Formula & Symmetry & Case & Method & Result \\
\hline
orthorhombic Zr$_{5}$Si$_{2}$Se$_{2}$ & Cmce, no. 64 & - & r2SCAN & electric field gradient (EFG) V$_{zz}$ at silicon nuclei 1.86 ×10²¹ V/m²; EFG asymmetry (Si) 0.48; electric field gradient (EFG) V$_{zz}$ at selenium nuclei -4.90 ×10²¹ V/m²; EFG asymmetry (Se) 0.62 \\
Ca2ZrIr3 & P63/mmc & - & r2SCAN & maximum phonon energy 32 meV \\
orthorhombic Mg$_{2}$BaO$_{3}$ & Immm, no. 71 & - & HSE06 & theoretical direct gap E$_{g}$^dir 4.93 eV; theoretical E$_{g}$ (with SOC) 4.71 eV \\
cubic Rh$_{2}$Pb$_{2}$O$_{7}$ & Fd$\bar{3}$m, no. 227 & - & HSE06 & theoretical band gap E$_{g}$ 1.14 eV \\
triclinic Pu$_{3}$InBa$_{4}$O$_{12}$ & P$\bar{1}$, no. 2 & - & r2SCAN+U & volume magnetization μ$_{0M}$ 0.11 T \\
hexagonal TiAlLa$_{3}$S$_{7}$(10$\bar{1}$0) surface & P6$_{3}$, no. 173 & terminated by S over S and La & r2SCAN & tensile surface stress τ averaged over in-plane directions 1.0 N/m \\
Ba3Nb2O5S2 & I4/mmm & - & r2SCAN & electric field gradient (EFG) V$_{zz}$ at niobium nuclei -1.05 ×10²¹ V/m²; EFG asymmetry (Nb) 0.00; Nb NQCC (absolute value) 8.10 MHz; Nb NQR frequency ν$_{NQR}$ (highest line) 1.35 MHz; electric field gradient (EFG) V$_{zz}$ at sulfur nuclei 4.61 ×10²¹ V/m²; EFG asymmetry (S) 0.00 \\
tetragonal CuPt$_{2}$Co & P4/mmm, no. 123 & - & r2SCAN & distance between the nearest cobalt and platinum atoms 2.63 Å; distance between the nearest platinum and copper atoms 2.66 Å \\